Simulation summary

Within r2SCAN, InTiHfC (#187) is found to have a plasma frequency of 3.83 eV, a rms Fermi velocity of 5.99 ×10⁵ m/s, a resistivity times mean free path of 20.6 ×10⁻¹⁶ Ω m², a lowest plasma frequency of 1.78 eV, a highest plasma frequency of 4.52 eV and a resistivity times mean free path along best axis of 15.0 ×10⁻¹⁶ Ω m². Within r2SCAN, ordered Hf0.75Zr0.25Pt (#6) is found to have a plasma frequency of 3.18 eV, a rms Fermi velocity of 3.50 ×10⁵ m/s, a resistivity times mean free path of 18.3 ×10⁻¹⁶ Ω m², a lowest plasma frequency of 2.87 eV, a highest plasma frequency of 3.62 eV and a resistivity times mean free path along best axis of 14.9 ×10⁻¹⁶ Ω m². Within r2SCAN, Zn2Ni2NbTi2 (#166) is found to have a plasma frequency of 3.49 eV, a rms Fermi velocity of 3.28 ×10⁵ m/s, a resistivity times mean free path of 14.0 ×10⁻¹⁶ Ω m², a lowest plasma frequency of 3.43 eV, a highest plasma frequency of 3.59 eV and a resistivity times mean free path along best axis of 13.4 ×10⁻¹⁶ Ω m². Within r2SCAN, Ni4Cu4Zn (I4/mmm) is found to have a plasma frequency of 4.04 eV, a rms Fermi velocity of 3.49 ×10⁵ m/s, a resistivity times mean free path of 12.1 ×10⁻¹⁶ Ω m², a lowest plasma frequency of 3.38 eV, a highest plasma frequency of 4.33 eV and a resistivity times mean free path along best axis of 11.1 ×10⁻¹⁶ Ω m². Within r2SCAN, Ga3AgLa3 (#12) is found to have a plasma frequency of 1.89 eV, a rms Fermi velocity of 2.66 ×10⁵ m/s, a resistivity times mean free path of 39.9 ×10⁻¹⁶ Ω m², a lowest plasma frequency of 1.39 eV, a highest plasma frequency of 2.18 eV and a resistivity times mean free path along best axis of 30.2 ×10⁻¹⁶ Ω m². V2PdSe2S4 (#12) was studied in r2SCAN+rVV10, where its plasma frequency equals 2.12 eV, its rms Fermi velocity equals 3.97 ×10⁵ m/s, its resistivity times mean free path equals 46.6 ×10⁻¹⁶ Ω m², its lowest plasma frequency equals 0.59 eV, its highest plasma frequency equals 3.35 eV and its resistivity times mean free path along best axis equals 20.5 ×10⁻¹⁶ Ω m². Within r2SCAN, Cu3Pt3Pd2 (#12) is found to have a plasma frequency of 4.15 eV, a rms Fermi velocity of 3.26 ×10⁵ m/s, a resistivity times mean free path of 11.2 ×10⁻¹⁶ Ω m², a lowest plasma frequency of 3.71 eV, a highest plasma frequency of 4.38 eV and a resistivity times mean free path along best axis of 10.4 ×10⁻¹⁶ Ω m². Within r2SCAN, AlCu (#8) is found to have a plasma frequency of 5.30 eV, a rms Fermi velocity of 8.43 ×10⁵ m/s, a resistivity times mean free path of 16.8 ×10⁻¹⁶ Ω m², a lowest plasma frequency of 4.83 eV, a highest plasma frequency of 5.67 eV and a resistivity times mean free path along best axis of 14.3 ×10⁻¹⁶ Ω m².